monoclinic indium monoselenide [C2/m, no. 12]; PET-OMat-S+D3(BJ) (machine-learned potential); unit cell volume 201.8 Å³; number of atoms in the cell 8; volume per atom 25.23 Å³
InAl2BAs4 [R3m]; DFT (LDA); volume of the conventional unit cell (hexagonal axes, 24 atoms) 510.1 Å³; volume per atom 21.25 Å³